PET-OMat-S (machine-learned potential) run on Ag2Ga3 (P-3m1, trigonal) finished: wavenumber of the lowest-lying optical phonon at the Brillouin zone centre (negative if imaginary) = 47.19 cm-1
MACE-MPA-0 (machine-learned potential) run on W2GeSi3 (Cm, monoclinic) finished: wavenumber of the lowest-lying optical phonon at the Brillouin zone centre (negative if imaginary) = 124.5 cm-1
PBE run on AlB2-type TiB2, uniaxial strain ε = +2.4% along [1-100] finished: wavenumber of the lowest-lying optical phonon at the Brillouin zone centre (negative if imaginary) = 487.1 cm-1
PBEsol run on antiperovskite Sc3AlC (Pm-3m) finished: wavenumber of the lowest-lying optical phonon at the Brillouin zone centre (negative if imaginary) = 186.2 cm-1
PBEsol run on Li2CaPbO4 (I-42m) finished: wavenumber of the lowest-lying optical phonon at the Brillouin zone centre (negative if imaginary) = 176.2 cm-1, mean clamped-ion dielectric constant = 4.659, zero-frequency electronic refractive index (directional average) = 2.158
PBE run on Ga2AsSb (P3m1, trigonal) finished: wavenumber of the lowest-lying optical phonon at the Brillouin zone centre (negative if imaginary) = 44.79 cm-1
PBEsol run on SrMgGe (P-6m2, hexagonal) finished: wavenumber of the lowest-lying optical phonon at the Brillouin zone centre (negative if imaginary) = 62.24 cm-1
PBEsol run on marcasite-type OsP2 finished: wavenumber of the lowest-lying optical phonon at the Brillouin zone centre (negative if imaginary) = 155.6 cm-1, isotropic average of the lattice thermal conductivity tensor at 300 K = 43.99 W m-1 K-1, mean phonon thermal conductivity κph at 300 K, excluding phonon-isotope scattering = 44.94 W m-1 K-1